## amorphous germanium-selenium (43 at.% Ge and 57 at.% Se)
r²SCAN+rVV10 results
remark: a learned potential made the glass
cv (harmonic, 100 K): 0.228 kJ/(kg K)
cv (harmonic, 150 K): 0.272 kJ/(kg K)
cv (harmonic, 200 K): 0.293 kJ/(kg K)
cv (harmonic, 250 K): 0.304 kJ/(kg K)
cv (harmonic, 300 K): 0.311 kJ/(kg K)
cv (harmonic, 400 K): 0.318 kJ/(kg K)

## amorphous germanium-antimony-tellurium (13 at.% Ge, 54 at.% Sb and 33 at.% Te)
r²SCAN+rVV10 results
remark: a learned potential made the glass
cv (harmonic, 100 K): 0.174 kJ/(kg K)
cv (harmonic, 150 K): 0.193 kJ/(kg K)
cv (harmonic, 200 K): 0.201 kJ/(kg K)
cv (harmonic, 250 K): 0.205 kJ/(kg K)
cv (harmonic, 300 K): 0.207 kJ/(kg K)
cv (harmonic, 400 K): 0.210 kJ/(kg K)

## a-Sn21.3In5.7Si3.3W3O66.7
r²SCAN+rVV10 results
remark: a learned potential made the glass
cv (harmonic, 500 K): 0.447 kJ/(kg K)
cv (harmonic, 600 K): 0.464 kJ/(kg K)

## amorphous As39Se42S19
r²SCAN+rVV10 results
remark: a learned potential made the glass
cv (harmonic, 500 K): 0.355 kJ/(kg K)
cv (harmonic, 600 K): 0.358 kJ/(kg K)

## a-Si28.4Zr8O45.2N18.4
r²SCAN+rVV10 results
remark: a learned potential made the glass
cv (harmonic, 500 K): 0.797 kJ/(kg K)
cv (harmonic, 600 K): 0.846 kJ/(kg K)

## amorphous Hf49Ti23Zr16Sc12 oxide
r²SCAN+rVV10 results
remark: a learned potential made the glass
cv (harmonic, 500 K): 0.435 kJ/(kg K)
cv (harmonic, 600 K): 0.450 kJ/(kg K)

## a-Ta11Ti2.2Te18.3O68.5
r²SCAN+rVV10 results
remark: a learned potential made the glass
cv (harmonic, 500 K): 0.402 kJ/(kg K)
cv (harmonic, 600 K): 0.416 kJ/(kg K)

## amorphous Ge30Sb15Se37Te18
r²SCAN+rVV10 results
remark: a learned potential made the glass
cv (harmonic, 500 K): 0.267 kJ/(kg K)
cv (harmonic, 600 K): 0.268 kJ/(kg K)

## amorphous Hf75Si25 oxynitride with 16% N
r²SCAN+rVV10 results
remark: a learned potential made the glass
cv (harmonic, 500 K): 0.362 kJ/(kg K)
cv (harmonic, 600 K): 0.377 kJ/(kg K)

## nickel-niobium metallic glass (57.5 at.% Ni and 42.5 at.% Nb)
r²SCAN results
remark: a learned potential made the glass
cv (harmonic, 500 K): 0.333 kJ/(kg K)
cv (harmonic, 600 K): 0.335 kJ/(kg K)

## amorphous Si57Sr22Zr15Al6 oxide
r²SCAN+rVV10 results
remark: a learned potential made the glass
cv (harmonic, 500 K): 0.721 kJ/(kg K)
cv (harmonic, 600 K): 0.759 kJ/(kg K)

## a-Si23.4Al6.5Zr4.5O65.6
r²SCAN+rVV10 results
remark: a learned potential made the glass; the cells have voids
cv (harmonic, 100 K): 0.246 kJ/(kg K)
cv (harmonic, 150 K): 0.385 kJ/(kg K)
cv (harmonic, 200 K): 0.500 kJ/(kg K)
cv (harmonic, 250 K): 0.596 kJ/(kg K)
cv (harmonic, 300 K): 0.675 kJ/(kg K)
cv (harmonic, 400 K): 0.793 kJ/(kg K)

## amorphous germanium-antimony-tellurium (48 at.% Ge, 14 at.% Sb and 38 at.% Te)
r²SCAN+rVV10 results
remark: a learned potential made the glass
cv (harmonic, 100 K): 0.188 kJ/(kg K)
cv (harmonic, 150 K): 0.216 kJ/(kg K)
cv (harmonic, 200 K): 0.229 kJ/(kg K)
cv (harmonic, 250 K): 0.236 kJ/(kg K)
cv (harmonic, 300 K): 0.239 kJ/(kg K)
cv (harmonic, 400 K): 0.243 kJ/(kg K)

## a-Al22.4Na10.4P4.6Si4.1O58.5
r²SCAN+rVV10 results
remark: a learned potential made the glass
cv (harmonic, 500 K): 1.01 kJ/(kg K)
cv (harmonic, 600 K): 1.07 kJ/(kg K)

## amorphous Si70Al30 oxynitride with 26% N
r²SCAN+rVV10 results
remark: a learned potential made the glass
cv (harmonic, 100 K): 0.224 kJ/(kg K)
cv (harmonic, 150 K): 0.382 kJ/(kg K)
cv (harmonic, 200 K): 0.520 kJ/(kg K)
cv (harmonic, 250 K): 0.638 kJ/(kg K)
cv (harmonic, 300 K): 0.735 kJ/(kg K)
cv (harmonic, 400 K): 0.882 kJ/(kg K)

## amorphous Al52Si35Ta13 oxide
r²SCAN+rVV10 results
remark: a learned potential made the glass
cv (harmonic, 500 K): 0.751 kJ/(kg K)
cv (harmonic, 600 K): 0.793 kJ/(kg K)